Simulation summary

We ran DFT-PBE on Hf3ZrN4 (Cmmm, orthorhombic) and found that its volume of the conventional unit cell is 188.5 Å³ and its number of atoms in the cell is 16.
We ran SevenNet-0 (machine-learned potential) on TaNbRu4Pt2 (I4/mmm, tetragonal) and found that its unit cell volume (16 atoms) is 242.8 Å³.
When Cs2MnP2O7 (Cm, monoclinic) is calculated with DFT-HSE06, the unit cell volume is 488.6 Å³ and the number of atoms in the cell is 24.
When Rb2TlInH4 (C2/m, monoclinic) is calculated with DFT-r2SCAN, the cell volume (32 atoms) is 768.3 Å³.
When B6N5Sb (Pmm2, orthorhombic) is calculated with DFT-PBEsol, the cell volume is 90.74 Å³ and the number of formula units Z is 1.
We ran r²SCAN+rVV10 on BaTeS3 (Pnma, orthorhombic) and found that its unit cell volume is 564.4 Å³ and its number of formula units Z is 4.
We ran DFT-PBE on rock salt LiCl and found that its volume of the unit cell (8 atoms) is 137.4 Å³.
When YAu8Al4 (I4/mmm, tetragonal) is calculated with DFT-r2SCAN, the volume of the conventional unit cell (Z = 2) is 457.6 Å³.
We ran PET-OMat-S (machine-learned potential) on In3As2Sb (P63mc, hexagonal) and found that its unit cell volume is 383.8 Å³ and its number of atoms in the cell is 12.
We ran rev-vdW-DF2 on Sb2SiTe4 (R-3m, rhombohedral) and found that its volume of the unit cell (hexagonal axes, 21 atoms) is 638.2 Å³ and its volume per atom is 30.39 Å³.
We ran LAK on In4GaYN6 (P3, trigonal) and found that its conventional cell volume (12 atoms) is 188.4 Å³.
When BiSb2S5 (P-1, triclinic) is calculated with r²SCAN+rVV10, the conventional cell volume is 1977 Å³ and the number of atoms in the cell is 80.
When Cu2CoO4 (Fd-3m, cubic) is calculated with r²SCAN+U, the unit cell volume (56 atoms) is 562.8 Å³.
When FeCd11As24 (C222, orthorhombic) is calculated with r²SCAN+rVV10, the volume of the conventional unit cell (72 atoms) is 1765 Å³.
We ran PBE+D3(BJ) on CdHgS2 (R3m, rhombohedral) and found that its unit cell volume (hexagonal axes) is 308.7 Å³ and its number of atoms in the cell is 12.
We ran MACE-MPA-0 (machine-learned potential) on VW2SiGe5 (Cm, monoclinic) and found that its volume of the conventional unit cell (Z = 2) is 267.7 Å³.
When Mg5Cu3 (Cmmm, orthorhombic) is calculated with DFT-r2SCAN, the unit-cell volume (Z = 2) is 266.3 Å³ and the volume per atom is 16.65 Å³.
We ran rVV10 on B2Al3As5 (I-4m2, tetragonal) and found that its cell volume V is 396.0 Å³ and its number of atoms in the cell is 20.
When Sr2Ir2Sn (C2/c, monoclinic) is calculated with DFT-r2SCAN, the cell volume V (20 atoms) is 495.6 Å³.
We ran DFT-PBEsol on Zn6Se2Te3S (P1) and found that its unit-cell volume (12 atoms) is 293.2 Å³.
When TaCu (Cmcm, orthorhombic) is calculated with optB88-vdW, the volume of the unit cell (Z = 4) is 119.7 Å³.
When Ag2HfSe3 (C2/m, monoclinic) is calculated with DFT-r2SCAN, the volume of the unit cell is 572.4 Å³, the number of formula units Z is 4 and the volume per atom is 23.85 Å³.
We ran DFT-HSE06 on In3NAs2 (P3m1, trigonal) and found that its volume of the unit cell is 142.8 Å³ and its number of atoms in the cell is 6.
We ran r²SCAN+rVV10 on Zr5Te6 (P-3m1) and found that its volume of the unit cell is 852.1 Å³ and its number of formula units Z is 3.